First-principles data

a body-centered cubic molybdenum(110)/cubic carbon(110) junction was studied in r²SCAN+rVV10, where its d<sub>min</sub> (film–substrate) equals 2.08 Å.

Within r²SCAN+rVV10, a tetragonal dinickel boride (211)/orthorhombic SrCaGe(001) junction is found to have a d<sub>min</sub> (film–substrate) of 2.25 Å and an interface dipole of 2.74 eV.

Within r²SCAN+rVV10, a hexagonal molybdenum mononitride (10-10)/tetragonal silver tetrafluoroaurate (100) junction is found to have a d<sub>min</sub> (film–substrate) of 1.98 Å and an interface dipole of -2.13 eV.

a body-centered cubic tantalum(110)/hexagonal boron nitride (0001) junction was studied in r²SCAN+rVV10, where its d<sub>min</sub> (film–substrate) equals 2.29 Å and its interface dipole equals 1.53 eV.

Within r²SCAN+rVV10, a tetragonal Hf<sub>2</sub>Ge(101)/trigonal BaMg<sub>2</sub>Bi<sub>2</sub>(0001) junction is found to have a d<sub>min</sub> (film–substrate) of 2.65 Å and an interface dipole of 0.21 eV.

an orthorhombic Hf<sub>3</sub>AlN(010)/tetragonal Ba<sub>2</sub>TiSi<sub>2</sub>O<sub>8</sub>(100) junction was studied in r²SCAN+rVV10, where its d<sub>min</sub> (film–substrate) equals 2.01 Å and its interface dipole equals 1.66 eV.

Within r²SCAN+rVV10, a tetragonal zirconium monosulfide (001)/rhombohedral RbLuSe<sub>2</sub>(0001) junction is found to have a d<sub>min</sub> (film–substrate) of 3.47 Å and an interface dipole of 1.81 eV.

Pm-3m LuPd(100) on Pca21 ZrO2(100) was studied in r²SCAN+rVV10, where its d<sub>min</sub> (film–substrate) equals 2.09 Å and its interface dipole equals -0.07 eV.

I41md NbAs(001) on Pmmn RuB2(001) was studied in r²SCAN+rVV10, where its d<sub>min</sub> (film–substrate) equals 2.28 Å and its ΔΦ (NbAs relative to RuB<sub>2</sub>) equals 0.707 eV.

a monoclinic Hf<sub>2</sub>Te(001)/tetragonal niobium arsenide (001) junction was studied in r²SCAN+rVV10, where its d<sub>min</sub> (film–substrate) equals 2.67 Å.

Within r²SCAN+rVV10, Fm-3m CaSe(100) on Fd-3m ZnAl2O4(100) is found to have a d<sub>min</sub> (film–substrate) of 2.16 Å and an interface dipole of -1.68 eV.

a monoclinic Co<sub>2</sub>Al<sub>9</sub>(101)/hexagonal tungsten disulfide (0001) junction was studied in r²SCAN+rVV10, where its d<sub>min</sub> (film–substrate) equals 2.16 Å.